Calculated properties

Formula & Symmetry & Theory & Remark & Result \\
\hline
Cu$_{6}$TaVSe$_{8}$ & P$\bar{4}$m2 & r²SCAN & without LO-TO splitting & top zone-centre optical mode 353 cm⁻¹ \\
ordered Rb$_{2.5}$Li$_{0.5}$Bi & P6$_{3}$/mmc & r2SCAN+rVV10 & - & closest Li–Bi contact distance 2.67 Å; closest Rb–Bi contact distance 3.69 Å; closest Rb–Li contact distance 3.69 Å \\